{"formula": "Ni2Al3 with 6 of 12 Al atoms replaced by In", "xc": "r²SCAN", "remark": "it fails the test of stability", "volume change on forming from the elements [%]": -8.19, "heat of formation [eV/atom]": -0.404, "energy above competing phases [eV/atom]": 0.063}
{"formula": "Ni2Al3:Zn,Sb (4 Zn_Ni per 8 Ni sites, 6 Sb_Al per 12 Al sites)", "xc": "r²SCAN", "remark": "it fails the test of stability", "volume change on forming from the elements [%]": -4.40, "heat of formation [eV/atom]": -0.106, "energy above competing phases [eV/atom]": 0.25}